Q: What does r²SCAN+rVV10 give for triclinic C₁₆H₁₆N₂O₅Zn in P1̄, triclinic?
A: The mean atoms-in-molecules (AIM) basin volume for N is 13.7 Å³, the mean atoms-in-molecules (AIM) basin volume for H is 5.6 Å³, the mean atoms-in-molecules (AIM) basin volume for Zn is 10.5 Å³, the mean atoms-in-molecules (AIM) basin volume for C is 9.7 Å³ and the mean atoms-in-molecules (AIM) basin volume for O is 17.6 Å³.